Simulation summary

formula & space group & system & theory & surface formation energy [J/m²] \\
\hline
AuMn(100) slab & P4/mmm, tetragonal & top layer half a plane of Au, then Mn & r2SCAN meta-GGA & 1.58 \\